{"formula": "aluminum nitride (AlN)", "xc": "r2SCAN+D3(BJ)-ATM", "volume of the conventional unit cell [Å³]": 41.33, "number of atoms in the cell": 4}
{"formula": "Pd7Ga", "sg": "Fm-3m, no. 225", "xc": "r²SCAN", "unit-cell volume (32 atoms) [Å³]": 472.0}
{"formula": "InF3", "sg": "R-3c", "xc": "PBEsol", "unit cell volume (hexagonal axes) [Å³]": 367.2, "number of formula units Z": 6, "volume per atom [Å³]": 15.30}
{"formula": "B2 CoFe", "sg": "Pm-3m", "xc": "r2SCAN+rVV10", "unit cell volume [Å³]": 22.62, "number of atoms in the cell": 2}